DFT results

- hexagonal phosphorus(III) iodide (PI3) in P63: AFQMC on cohesion (against r2SCAN) AFQMC correction to the cohesive energy 0.17 eV per atom